Computed values

Formula	Space group	Method	Remark	Result
PdSnS	Pca2₁	r²SCAN with spin–orbit coupling	The undoped crystal's own electrons and holes change the coefficient by 10 μV/K or more up to 10¹⁹ per cm³ at 300 K, up to 10²⁰ at 600 K and up to 10²⁰ at 900 K, and the second set's often at heavier doping and lower temperature too. Those values, of which some even have their sign reversed, hang on the gap, and on giving electrons and holes the same relaxation time. r2SCAN usually makes a gap too narrow. HSE06 gives these bands a gap of 0.33 eV	Seebeck coefficient along a at zero doping and T = 300 K -272 uV/K; Seebeck coefficient along a at zero doping and T = 600 K -187 uV/K; Seebeck coefficient along a at zero doping and T = 900 K -149 uV/K; Seebeck coefficient Sb of the undoped material at 300 K 45 uV/K; Seebeck coefficient Sb of the undoped material at 600 K 70 uV/K; Seebeck coefficient Sb of the undoped material at 900 K 54 uV/K
Cu₃NbTe₃S	R3m	HSE06 with spin–orbit coupling	-	Seebeck coefficient along a at zero doping and T = 900 K 408 uV/K; thermoelectric power of the undoped crystal parallel to the c axis at 900 K 306 uV/K
CdAlSbS	R3m	HSE06 with spin–orbit coupling	-	Seebeck coefficient along a at zero doping and T = 600 K 49 uV/K; Seebeck coefficient along a at zero doping and T = 900 K 14 uV/K; thermoelectric power of the undoped crystal parallel to the c axis at 600 K -774 uV/K; thermoelectric power of the undoped crystal parallel to the c axis at 900 K -568 uV/K
DyPt₃B	P4mm	r²SCAN with spin–orbit coupling	The undoped crystal's own electrons and holes change the coefficient by 10 μV/K or more up to 10²¹ per cm³ at 300 K, up to 10²¹ at 600 K and up to 10²¹ at 900 K, and the second set's often at heavier doping and lower temperature too. Those values, of which some even have their sign reversed, hang on the overlap, and on giving electrons and holes the same relaxation time. r2SCAN can close a real gap. In the DFT code and without spin-orbit coupling, HSE06 gives these bands no gap	Seebeck coefficient along a at zero doping and T = 300 K 2 uV/K; Seebeck coefficient along a at zero doping and T = 600 K 3 uV/K; Seebeck coefficient along a at zero doping and T = 900 K 5 uV/K; thermoelectric power of the undoped crystal parallel to the c axis at 300 K -4 uV/K; thermoelectric power of the undoped crystal parallel to the c axis at 600 K -6 uV/K; thermoelectric power of the undoped crystal parallel to the c axis at 900 K -7 uV/K
Cu₂HgSiS₄	I-42m	r²SCAN with spin–orbit coupling	The undoped crystal's own electrons and holes change the coefficient by 10 μV/K or more up to 10¹⁸ per cm³ at 600 K and up to 10¹⁹ at 900 K, and the second set's often at heavier doping and lower temperature too. Those values, of which some even have their sign reversed, hang on the gap, and on giving electrons and holes the same relaxation time. r2SCAN usually makes a gap too narrow. HSE06 gives these bands a gap of 1.56 eV	Seebeck coefficient along a at zero doping and T = 600 K -395 uV/K; Seebeck coefficient along a at zero doping and T = 900 K -277 uV/K; thermoelectric power of the undoped crystal parallel to the c axis at 600 K -326 uV/K; thermoelectric power of the undoped crystal parallel to the c axis at 900 K -204 uV/K
Ba₃Si₄P₆	P2₁/m	HSE06 with spin–orbit coupling	-	intrinsic Seebeck coefficient at 600 K -256 uV/K; intrinsic Seebeck coefficient at 900 K -258 uV/K
AgBiZnO₄	Imma	HSE06 with spin–orbit coupling	-	intrinsic Seebeck coefficient at 300 K -510 uV/K; intrinsic Seebeck coefficient at 600 K -258 uV/K; intrinsic Seebeck coefficient at 900 K -188 uV/K
AgSnSbS4	Imma	r²SCAN with spin–orbit coupling	The undoped crystal's own electrons and holes change the coefficient by 10 μV/K or more up to 10²⁰ per cm³ at 300 K, up to 10²⁰ at 600 K and up to 10²¹ at 900 K, and the second set's often at heavier doping and lower temperature too. Those values, of which some even have their sign reversed, hang on the gap, and on giving electrons and holes the same relaxation time. r2SCAN usually makes a gap too narrow. HSE06 gives these bands a gap of 0.43 eV	Seebeck coefficient along a at zero doping and T = 300 K -128 uV/K; Seebeck coefficient along a at zero doping and T = 600 K -102 uV/K; Seebeck coefficient along a at zero doping and T = 900 K -94 uV/K; Seebeck coefficient Sb of the undoped material at 300 K -85 uV/K; Seebeck coefficient Sb of the undoped material at 600 K -62 uV/K; Seebeck coefficient Sb of the undoped material at 900 K -59 uV/K